Calculated properties

trigonal ReAu5Bi3Sb3As6 (10-11) surface (space group P-3) | the study of adsorption in HSE06+D4 (starting from r2SCAN's structures) (remark: on one of two sides that nearly tie) | adsorption energy of HCOO by HSE06+D4 -1.21 eV | adsorption energy of COOH less that of HCOO by HSE06+D4 0.44 eV
orthorhombic Sc3Se2S (space group Immm) | MACE-MPA-0 (machine-learned potential) (remark: without LO-TO splitting) | highest zone-center phonon 353 cm⁻¹